DFT results

## monoclinic CoO6Si2Zn (C2/c)
r2SCAN+U results
Zn RMS displacement per axis at 298 K: 0.084 angstrom
Co RMS displacement per axis at 298 K: 0.076 angstrom
Si RMS displacement per axis at 298 K: 0.066 angstrom
O RMS displacement per axis at 298 K: 0.085 angstrom

## Co21Al2B6 (Fm-3m)
r²SCAN results
formation energy: -0.16 eV/atom

## NaCl-type ytterbium monoselenide
PBE0 results
second-order elastic constant C33: 120 GPa
second-order elastic constant C44: 28.7 GPa
second-order elastic constant C66: 28.7 GPa

## Ti2In5, (100) film, about 10 Å thick, with Cd for the outermost In
PBEsol+DMFT results
max. long-lived d moment (PM state): 0.854 Bohr magnetons
instantaneous d-shell moment (maximum over sites): 1.883 Bohr magnetons
mass enhancement factor: 1.512